Simulation summary

| crystal | symmetry | functional | result |
|---|---|---|---|
| Fe1 Sb1 Tc1 Ti1 | F$\bar{4}$3m | r²SCAN | mean Bader charge on titanium atoms 1.34 e; mean Bader charge on technetium atoms -0.84 e; mean Bader charge on iron atoms -0.36 e; mean Bader charge on antimony atoms -0.13 e |
| Hf1 Mo4 Nb5 | P4/mmm | r²SCAN | mean Bader charge on hafnium atoms 0.60 e; mean Bader charge on niobium atoms 0.36 e; mean Bader charge on molybdenum atoms -0.60 e |
| Cl2 H2 Th1 | R$\bar{3}$m | r2SCAN+rVV10 | mean Bader charge on thorium atoms 2.42 e; mean Bader charge on hydrogen atoms -0.56 e; mean Bader charge on chlorine atoms -0.66 e |
| Al3 Au1 Ir2 Zr3 | P$\bar{6}$2m | r²SCAN | mean Bader charge on zirconium atoms 1.68 e; mean Bader charge on iridium atoms -3.15 e; mean Bader charge on gold atoms -3.12 e; mean Bader charge on aluminum atoms 1.46 e |
| C5H13NO | P212121 | r2SCAN+rVV10 | mean Bader charge on carbon atoms 0.19 e; mean Bader charge on hydrogen atoms 0.11 e; mean Bader charge on oxygen atoms -1.21 e; mean Bader charge on nitrogen atoms -1.15 e |
| Ba1 Bi2 La1 S6 | P2$_{1}$/c | r2SCAN+rVV10 | mean Bader charge on barium atoms 1.50 e; mean Bader charge on lanthanum atoms 1.93 e; mean Bader charge on bismuth atoms 1.32 e; mean Bader charge on sulfur atoms -1.01 e |
| Co1 Fe1 | P4mm | r²SCAN | mean Bader charge on iron atoms 0.20 e; mean Bader charge on cobalt atoms -0.20 e |
| Cs2 H6 O6 Pb1 | R$\bar{3}$ | r²SCAN | mean Bader charge on cesium atoms 0.88 e; mean Bader charge on lead atoms 2.16 e; mean Bader charge on oxygen atoms -1.22 e; mean Bader charge on hydrogen atoms 0.57 e |
| Cs1 Mo2 O8 Tm1 | P$\bar{3}$m1 | r²SCAN | mean Bader charge on cesium atoms 0.91 e; mean Bader charge on thulium atoms 2.31 e; mean Bader charge on molybdenum atoms 2.73 e; mean Bader charge on oxygen atoms -1.09 e |
| Pb2 Pt3 Se2 | Cmcm | r²SCAN | mean Bader charge on platinum atoms -0.39 e; mean Bader charge on lead atoms 0.83 e; mean Bader charge on selenium atoms -0.25 e |
| La4 P1 Sn2 | C2/m | r²SCAN | mean Bader charge on lanthanum atoms 1.27 e; mean Bader charge on tin atoms -1.59 e; mean Bader charge on phosphorus atoms -1.90 e |
| Cr1 F1 Li1 O4 P1 | P$\bar{1}$ | r2SCAN+U | mean Bader charge on lithium atoms 0.92 e; mean Bader charge on chromium atoms 2.02 e; mean Bader charge on phosphorus atoms 3.89 e; mean Bader charge on oxygen atoms -1.52 e; mean Bader charge on fluorine atoms -0.75 e |
| Nb1 Ru4 Ta5 | C2/m | r²SCAN | mean Bader charge on tantalum atoms 0.80 e; mean Bader charge on niobium atoms 0.93 e; mean Bader charge on ruthenium atoms -1.23 e |
| C$_{22}$H$_{26}$N$_{4}$O$_{4}$ | P$\bar{1}$ | r2SCAN+rVV10 | mean Bader charge on carbon atoms 0.35 e; mean Bader charge on hydrogen atoms 0.10 e; mean Bader charge on oxygen atoms -1.25 e; mean Bader charge on nitrogen atoms -1.32 e |
| lanthanum tetraboride | P4/mbm | r²SCAN | mean Bader charge on lanthanum atoms 1.59 e; mean Bader charge on boron atoms -0.40 e |
| AgAuGa4 | P4/mmm | r²SCAN | mean Bader charge on silver atoms -0.61 e; mean Bader charge on gold atoms -1.10 e; mean Bader charge on gallium atoms 0.43 e |